DFT results

Compound & Symmetry & Functional & Remark & Result \\
\hline
Mg2CdZnO4 & I-42m & DFT-r2SCAN & signs depend on the cell's orientation & piezoelectric strain coefficient (d14) -12.2 pC/N; piezoelectric strain coefficient (d36) -13.9 pC/N \\
CaO$_{12}$Pd$_{2}$Sr$_{7}$ & R32 & DFT-r2SCAN & signs depend on the cell's orientation & piezoelectric strain coefficient (d11) 0.2 pC/N; piezoelectric strain coefficient (d14) 0.1 pC/N \\
LaBiCu2O2S2 & P4mm & DFT-r2SCAN & signs depend on the cell's orientation & piezoelectric strain coefficient (d15) -70.5 pC/N; piezoelectric strain coefficient (d31) -0.4 pC/N; piezoelectric strain coefficient (d33) -5.1 pC/N \\
Mg3WN4 & Pmn21 & DFT-r2SCAN & signs depend on the cell's orientation & piezoelectric strain coefficient (d15) 2.5 pC/N; piezoelectric strain coefficient (d24) 3.8 pC/N; piezoelectric strain coefficient (d31) 5.7 pC/N; piezoelectric strain coefficient (d32) 5.2 pC/N; piezoelectric strain coefficient (d33) -14.3 pC/N \\
Ag3NSeO3 & R3c & DFT-r2SCAN & signs depend on the cell's orientation & piezoelectric strain coefficient (d15) -11.2 pC/N; piezoelectric strain coefficient (d22) -1.2 pC/N; piezoelectric strain coefficient (d31) -4.8 pC/N; piezoelectric strain coefficient (d33) 18.6 pC/N \\